First-principles data

a-Hf0.8Zr0.2O1.22N0.52/4H-SiC interface by r2SCAN with hybrid band edges (remark: a learned potential made the glass) -> valence band offset (VBO, barrier for holes) 1.17 eV
hexagonal NbAu2 (P6/mmm), Re_Au, 16.7% Re by mBEEF -> density of states within about 0.4 eV of the Fermi energy 0.741 states/eV per atom
tetragonal YAuGa3 (I4mm) by r2SCAN -> bulk modulus B_0 98 GPa
orthorhombic In2Pa2S5 (Cmce) by r2SCAN+rVV10 -> saturation magnetization 0.11 T, P(E_F) 100 %
hexagonal Zn3InGa3 (P63/mmc) by r2SCAN -> Zn 3d electron count per atom (filled states) 10, occupied Zn 3d band center relative to the Fermi level -7.83 eV, In 5s electron count per atom (filled states) 1.6, occupied In 5s band center relative to the Fermi level -5.35 eV, In 5p electron count per atom (filled states) 2.6, occupied In 5p band center relative to the Fermi level -3.50 eV
tetragonal PbTiO3(210) on top of CsF(100) by r2SCAN+rVV10 -> W_sep 1.09 J m⁻², shortest nearest-neighbor distance across the interface 1.92 Å, interface dipole Δ 1.28 eV
orthorhombic BaSrPdO3 (Imm2) by r2SCAN -> maximum polar LO phonon wavenumber 645 cm⁻¹
Ag3TaTe2Se2 (Cmm2), (100) surface, ending in Te over half a plane of Ag and AgTaSe2, from the bulk band edges by r2SCAN+rVV10 -> surface ionisation energy 5.70 eV
monoclinic Pd4CuIn (C2/m), (100) face, 12.5 Å film by LDA -> density of states within about 0.2 eV of the Fermi energy 0.535 states/eV per atom
hexagonal BaAgSb (P63/mmc) by r2SCAN+rVV10 -> one-dimensional rms displacement of Ba atoms at 0 K 0.041 Å, one-dimensional rms displacement of Ag atoms at 0 K 0.045 Å, one-dimensional rms displacement of Sb atoms at 0 K 0.040 Å
K2CoV2O7 (P-421m) by r2SCAN+U shifted to the HSE06 gap -> n(E ⊥ c) at 589 nm 1.92, index of refraction for c-polarized light (589 nm) 1.88
melt-quenched amorphous SiYZrOxNy (Si:Y:Zr = 53:24:23, O:N = 70:30) by r2SCAN+rVV10 (remark: a learned potential made the glass; this method failed its lab check; its conductivities tend to be low) -> thermal conductivity at 100 K from Allen-Feldman theory 0.404 W m-1 K-1, thermal conductivity at 150 K from Allen-Feldman theory 0.560 W m-1 K-1, thermal conductivity at 200 K from Allen-Feldman theory 0.671 W m-1 K-1, thermal conductivity at 250 K from Allen-Feldman theory 0.750 W m-1 K-1, thermal conductivity at 400 K from Allen-Feldman theory 0.887 W m-1 K-1, thermal conductivity at 500 K from Allen-Feldman theory 0.935 W m-1 K-1
rhombohedral AgCu6 (R-3), (11-20) face, 10.2 Å film by r2SCAN+SOC -> density of states within about 0.2 eV of the Fermi energy 0.323 states/eV per atom
monoclinic Ta3Mo (P21/m), (001) face, 11.0 Å film by r2SCAN -> workfunction 3.95 eV
orthorhombic indium orthoniobate (InNbO4) (Pnc2), +1.2% biaxial strain in the (001) plane by PBEsol -> static relative permittivity 22.0
monoclinic Ba2PdUO6 (C2/m) by r2SCAN shifted to the HSE06 gap -> E_onset (direct absorption, α = 1/μm) 3.03 eV, theoretical onset–gap separation (E_onset − E_gap) 0.22 eV, E_onset (direct absorption, α = 10/μm) 3.42 eV, coefficient of direct absorption for 589 nm light 0.00 per μm, maximum theoretical PV efficiency for a 0.5-micrometer-thick absorber (direct absorption only) 4.8 %